We ran r2SCAN on the (2-1-11) surface of V6C2N [P-31m] and found that its γ_surf is 2.8 J/m².
We ran MEAM (force field) on CsCl-type NiMn (+4.5% axial strain along [001] at fixed cross-section) and found that its lowest optical phonon frequency at Γ (imaginary shown as negative) is 281.1 cm⁻¹.
We ran HSE06 on selenium incorporated on the oxygen site in amorphous Si33.33O66.67 (at.%) (remark: this method failed its lab check; a learned potential made the glass; HSE06 spreads holes too much in silica; often metastable) and found that its site-to-site standard deviation of the ε(0/-1) transition level relative to the valence band maximum is 0.25 eV.
We ran r2SCAN+rVV10 with HSE06 band edges on P63/mmc Tc(10-10) on Fm-3m PbS(100) (remark: this method failed a lab check: a barrier's change between two metals on one substrate) and found that its Schottky barrier height for holes is 0.18 eV.
We ran r2SCAN+D3(BJ) on crystalline borazine (BNH2) (under 1 GPa) and found that its computed minimum direct band gap is 5.695 eV.
When Ga2AlPTe3 [Cm] is calculated with r2SCAN, the average distance from the Te site to its first coordination shell is 2.639 Å.
We ran r2SCAN+rVV10 on Na2U2HfSe6 [C2/m] and found that its electronic DOS at the Fermi energy is 0.076 per eV per atom.
We ran r2SCAN on antiperovskite Mg3BiN and found that its main component Vzz of the EFG tensor at Mg is -3.65 ×10²¹ V/m², its asymmetry parameter of the electric field gradient at Mg is 0.00, its magnitude of e²qQ/h at the Mg site is 17.5 MHz, its highest Mg NQR frequency is 5.26 MHz, its main component Vzz of the EFG tensor at Bi is 0.00 ×10²¹ V/m² and its main component Vzz of the EFG tensor at N is 0.00 ×10²¹ V/m².
We ran r2SCAN+U shifted to the HSE06 gap on tetragonal NiFeTeO6 [P42nm] and found that its refractive index n (λ → ∞) is 2.94, its high-frequency relative permittivity is 8.62, its zero-frequency electronic birefringence Δn(0) is 0.394, its 589 nm birefringence is 0.521 and its lowest photon energy with direct absorption coefficient α_dir ≥ 1 μm⁻¹ is 1.50 eV.
We ran r2SCAN on a (10-12)-oriented NbMn2 Laves phase surface and found that its E_vac − EF is 3.9 eV.
We ran PBEsol on monoclinic Ca2C2At [C2/c] and found that its mean density of states in a window of roughly ±0.2 eV centred on EF is 0.483 states/eV per atom.
We ran r2SCAN with HSE06 band edges on a crystalline Cr/a-ZrO2 stack (remark: a learned potential made the glass; doubtful) and found that its Schottky barrier height for holes is 3.816 eV.